First-principles data

* AgCrZrS4 [Imma], absolute temperature 300 K: r2SCAN meta-GGA lattice thermal conductivity along the a axis 2.5 W/(m·K), phonon thermal conductivity along b 2.7 W/(m·K), lattice thermal conductivity along the c axis 1.6 W/(m·K)
* Ba2Ag2AsP [P-6m2], absolute temperature 600 K: r2SCAN+rVV10 lattice thermal conductivity along the a axis 1.5 W/(m·K), phonon thermal conductivity along b 1.5 W/(m·K), lattice thermal conductivity along the c axis 1.3 W/(m·K)
* D022 NbNi3, absolute temperature 600 K: r2SCAN meta-GGA (remark: metallic, and in good metals electrons carry most of the heat; by r2SCAN, their part is 66 W/(m K) at 300 K; the lattice part leaves out scattering by electrons, so may be too high) lattice thermal conductivity (k_L) 10 W/(m·K), lattice thermal conductivity without isotope scattering 11 W/(m·K), lattice thermal conductivity at a grain size of 100 nm 8.5 W/(m·K), lattice thermal diffusivity 3.0 mm²/s, volumetric heat capacity at constant volume 3.37 MJ/(m³ K), C_v-weighted anharmonic phonon linewidth as % of frequency 1.2
* LaGaOS2 [Pbcm], absolute temperature 600 K: r2SCAN meta-GGA lattice thermal conductivity (k_L) 1.4 W/(m·K), lattice thermal conductivity without isotope scattering 1.4 W/(m·K), lattice thermal conductivity at a grain size of 100 nm 1.3 W/(m·K), lattice thermal diffusivity 0.67 mm²/s, volumetric heat capacity at constant volume 2.14 MJ/(m³ K), C_v-weighted anharmonic phonon linewidth as % of frequency 4.3
* InV(PO4)2 [C2/m], absolute temperature 600 K: r2SCAN+U lattice thermal conductivity along the a axis 4.4 W/(m·K), phonon thermal conductivity along b 6.7 W/(m·K), lattice thermal conductivity along the c axis 4.6 W/(m·K)
* NiNb2O6 [Pbcn], absolute temperature 300 K: r2SCAN+U lattice thermal conductivity (k_L) 6.6 W/(m·K), lattice thermal conductivity without isotope scattering 6.7 W/(m·K), lattice thermal conductivity at a grain size of 100 nm 4.5 W/(m·K), lattice thermal diffusivity 2.4 mm²/s, volumetric heat capacity at constant volume 2.77 MJ/(m³ K), C_v-weighted anharmonic phonon linewidth as % of frequency 1.8
* BaAg2Hg2O4 [P4/nbm], absolute temperature 300 K: r2SCAN meta-GGA lattice thermal conductivity along the a axis 1.3 W/(m·K), phonon thermal conductivity along b 1.3 W/(m·K), lattice thermal conductivity along the c axis 1.7 W/(m·K)
* HfZrGa [Fmmm], absolute temperature 600 K: r2SCAN meta-GGA (remark: metallic, and in good metals electrons carry most of the heat; the lattice part leaves out scattering by electrons, so may be too high) lattice thermal conductivity (k_L) 3.8 W/(m·K), lattice thermal conductivity without isotope scattering 3.9 W/(m·K), lattice thermal conductivity at a grain size of 100 nm 2.9 W/(m·K), lattice thermal diffusivity 1.9 mm²/s, volumetric heat capacity at constant volume 2.06 MJ/(m³ K), C_v-weighted anharmonic phonon linewidth as % of frequency 1.5
* Zn4MnTe4Se [I-4], absolute temperature 300 K: r2SCAN+rVV10 lattice thermal conductivity along the a axis 8.9 W/(m·K), phonon thermal conductivity along b 8.9 W/(m·K), lattice thermal conductivity along the c axis 8.5 W/(m·K)
* ScPSe2S2 [P-1], at 600 K: r2SCAN+rVV10 lattice thermal conductivity (k_L) 1.1 W/(m·K), lattice thermal conductivity without isotope scattering 1.1 W/(m·K), lattice thermal conductivity at a grain size of 100 nm 0.95 W/(m·K), lattice thermal diffusivity 0.67 mm²/s, volumetric heat capacity at constant volume 1.67 MJ/(m³ K), C_v-weighted anharmonic phonon linewidth as % of frequency 4.4
* jeppeite (K2Ti6O13), absolute temperature 300 K: r2SCAN meta-GGA lattice thermal conductivity along the a axis 2.7 W/(m·K), phonon thermal conductivity along b 5.5 W/(m·K), lattice thermal conductivity along the c axis 4.1 W/(m·K); vs experiment: thermal conductivity = 3.52 W/(m K) (ceramic, 300 K, 2.2% porosity)
* Al5As2PSe3 [Pmm2], at 300 K: r2SCAN meta-GGA lattice thermal conductivity (k_L) 14 W/(m·K), lattice thermal conductivity without isotope scattering 15 W/(m·K), lattice thermal conductivity at a grain size of 100 nm 7.1 W/(m·K), lattice thermal diffusivity 9.3 mm²/s, volumetric heat capacity at constant volume 1.54 MJ/(m³ K), C_v-weighted anharmonic phonon linewidth as % of frequency 0.56
* LiLaO2 [P21/c], absolute temperature 300 K: r2SCAN meta-GGA lattice thermal conductivity along the a axis 2.8 W/(m·K), phonon thermal conductivity along b 2.4 W/(m·K), lattice thermal conductivity along the c axis 2.6 W/(m·K)
* Ca2RuO4 [Pbca], at 600 K: r2SCAN meta-GGA lattice thermal conductivity along the a axis 3.5 W/(m·K), phonon thermal conductivity along b 3.4 W/(m·K), lattice thermal conductivity along the c axis 3.5 W/(m·K)
* monazite-type PbSeO4, absolute temperature 300 K: r2SCAN meta-GGA lattice thermal conductivity (k_L) 0.83 W/(m·K), lattice thermal conductivity without isotope scattering 0.83 W/(m·K), lattice thermal conductivity at a grain size of 100 nm 0.76 W/(m·K), lattice thermal diffusivity 0.39 mm²/s, volumetric heat capacity at constant volume 2.11 MJ/(m³ K), C_v-weighted anharmonic phonon linewidth as % of frequency 7.3
* Co2FeO4 [Imma], at 300 K: r2SCAN+U lattice thermal conductivity (k_L) 32 W/(m·K), lattice thermal conductivity without isotope scattering 32 W/(m·K), lattice thermal conductivity at a grain size of 100 nm 13 W/(m·K), lattice thermal diffusivity 10 mm²/s, volumetric heat capacity at constant volume 3.04 MJ/(m³ K), C_v-weighted anharmonic phonon linewidth as % of frequency 0.91